Computed values

r²SCAN run on ZnV2O6 [Pbcn] finished: conventional cell volume = 361.1 Å³, number of atoms in the cell = 36
vdW-DF-C09 run on CaSrO₂ [I4₁/amd] finished: unit cell volume = 244.7 Å³, number of formula units Z = 4, volume per atom = 15.30 Å³
PBEsol run on In₄SrBa₃N₄ [I4mm] finished: cell volume V = 537.8 Å³, number of atoms in the cell = 24
r²SCAN-L run on ScCdAsS [R3m] finished: unit cell volume (hexagonal axes, 12 atoms) = 323.8 Å³, volume per atom = 26.98 Å³
r²SCAN run on Ti₂N₂S [P6₃/mmc] finished: conventional cell volume = 120.4 Å³, number of atoms in the cell = 10
PET-OMat-S (machine-learned potential) run on Li3Zn2SbO6 [C2/m] finished: volume of the unit cell = 240.2 Å³, number of atoms in the cell = 24
r²SCAN run on Rb3TlH6 [P21/c] finished: conventional cell volume = 399.8 Å³, number of atoms in the cell = 20
PBEsol run on TlGaTeSe [Ama2] finished: volume of the conventional unit cell = 880.0 Å³, number of atoms in the cell = 32
r²SCAN+rVV10 run on Al₂P₂SnO₈ [P-3] finished: volume of the unit cell (Z = 1) = 216.3 Å³, volume per atom = 16.64 Å³
PET-OMat-S (machine-learned potential) run on AlCu₃ [P6₃/mmc] finished: unit cell volume = 98.96 Å³, number of atoms in the cell = 8
rVV10 run on TaTe₂H [R3m] finished: unit-cell volume (hexagonal axes) = 256.7 Å³, number of formula units Z = 3
PBE run on AlInSc₂N₄ [Pmmm] finished: unit cell volume = 89.44 Å³, number of formula units Z = 1
LDA run on Ag [Im-3m] finished: cell volume V = 32.22 Å³, number of atoms in the cell = 2
r²SCAN+U run on Ca4MnO5 [I4/m] finished: volume of the conventional unit cell (20 atoms) = 263.8 Å³
PBEsol run on PtMn [Amm2] (remark: not the ground state) finished: cell volume = 172.5 Å³, number of formula units Z = 6, volume per atom = 14.38 Å³
r²SCAN run on IrTi₆As₂ [P-62m] finished: cell volume V = 145.8 Å³, number of atoms in the cell = 9, volume per atom = 16.20 Å³
rev-vdW-DF2 run on Pb₄C₃Ge [Amm2] finished: volume of the unit cell (Z = 2) = 371.9 Å³
SCAN+rVV10 run on AlIrTiMg [F-43m] finished: conventional cell volume = 235.3 Å³, number of atoms in the cell = 16
PBEsol run on Cu₁₆HoBa₇O₁₆ [I-42m] finished: unit cell volume (Z = 2) = 1249 Å³
HSE06 run on Cs2CdTiO4 [I-4] finished: volume of the conventional unit cell = 329.0 Å³, number of atoms in the cell = 16, volume per atom = 20.56 Å³
PBE run on RuCuAl4 [I422] finished: volume of the unit cell (12 atoms) = 186.1 Å³
r²SCAN run on InCu₄Mg [F-43m] finished: unit cell volume = 341.0 Å³, number of atoms in the cell = 24, volume per atom = 14.21 Å³
PBE run on fcc Ta finished: conventional cell volume = 75.38 Å³, number of atoms in the cell = 4
r²SCAN+rVV10 run on CdBa₂ [I4/mmm] finished: volume of the conventional unit cell = 275.6 Å³, number of atoms in the cell = 6
rVV10 run on PtSeTe [P3m1] finished: unit cell volume = 71.78 Å³, number of formula units Z = 1, volume per atom = 23.93 Å³
r²SCAN run on Sn₈CoPr₄ [Pmm2] finished: volume of the unit cell = 353.3 Å³, number of formula units Z = 1
r²SCAN run on MgAg₅ [R32] finished: unit-cell volume (hexagonal axes) = 313.6 Å³, number of atoms in the cell = 18
r²SCAN run on Rh₂Ti [Cmmm] finished: unit cell volume = 170.7 Å³, number of formula units Z = 4
r²SCAN run on Ti₂PdTe₄ [C2/m] finished: volume of the unit cell (14 atoms) = 343.2 Å³
PET-OMat-S (machine-learned potential) run on AgMo [Cmmm] finished: volume of the conventional unit cell = 65.42 Å³, number of formula units Z = 2
HSE06 run on Al₃Ga₂Sb₅ [Cm] finished: volume of the conventional unit cell = 584.2 Å³, number of formula units Z = 2, volume per atom = 29.21 Å³
PET-MAD-S 1.6 (machine-learned potential) run on Ga₄NAs₂P [P3m1] finished: volume of the conventional unit cell (Z = 1) = 152.9 Å³